SrCa$_{2}$Ag [P4mm, #99] by DFT (r2SCAN) → volume of the unit cell 145.5 Å³, number of formula units Z 1
MgV$_{2}$S$_{4}$O$_{2}$ [Cm, #8] by DFT (PBEsol) → unit cell volume (Z = 2) 334.7 Å³
γ-CuCl by PET-OMat-S (machine-learned potential) → unit cell volume (Z = 4) 157.8 Å³
Sr$_{2}$Pt$_{3}$AlGe$_{4}$ [P$\bar{4}$m2, #115] by DFT (r2SCAN) → conventional cell volume 197.9 Å³, number of atoms in the cell 10, volume per atom 19.79 Å³